[r2SCAN with the coupling to phonons] Sc2O (I4_1/amd, #141): Sommerfeld coefficient γ in r2SCAN, with any correction for spin-orbit coupling = 3.33 mJ/(mol K²)
[Eliashberg theory (on r2SCAN's linear response, with PBEsol's spin-orbit correction)] LaSnO (P4/nmm, #129): Sommerfeld coefficient γ in r2SCAN, with any correction for spin-orbit coupling = 2.48 mJ/(mol K²), superconducting temperature by anisotropic Eliashberg theory in r2SCAN, with any correction for spin-orbit coupling = 3.0 K, electron-phonon coupling λ = 0.62, superconducting temperature by isotropic Eliashberg theory = 1.5 K, spread of the superconducting gap over the Fermi surface in r2SCAN, with any correction for spin-orbit coupling = 157 %, London penetration depth without defects in r2SCAN, with any correction for spin-orbit coupling = 58 nm
[Eliashberg theory (on r2SCAN's linear response, with PBEsol's spin-orbit correction)] GeAsTe3 (P2_1/m, #11): Sommerfeld coefficient γ in r2SCAN, with any correction for spin-orbit coupling = 9.43 mJ/(mol K²), superconducting temperature by anisotropic Eliashberg theory in r2SCAN, with any correction for spin-orbit coupling = 4.9 K, electron-phonon coupling λ = 1.03, superconducting temperature by isotropic Eliashberg theory in r2SCAN, with any correction for spin-orbit coupling = 4.6 K, spread of the superconducting gap over the Fermi surface in r2SCAN, with any correction for spin-orbit coupling = 36 %, London penetration depth without defects in r2SCAN, with any correction for spin-orbit coupling = 114 nm
[Eliashberg theory (on r2SCAN's linear response, with PBEsol's spin-orbit correction)] NiSn3 (P63/m): Sommerfeld coefficient γ in r2SCAN, with any correction for spin-orbit coupling = 5.31 mJ/(mol K²), superconducting temperature by anisotropic Eliashberg theory in r2SCAN, with any correction for spin-orbit coupling = 1.2 K, electron-phonon coupling λ = 0.56, superconducting temperature by isotropic Eliashberg theory = 1.1 K, London penetration depth without defects in r2SCAN, with any correction for spin-orbit coupling = 44 nm, coherence length without defects in r2SCAN, with any correction for spin-orbit coupling = 674 nm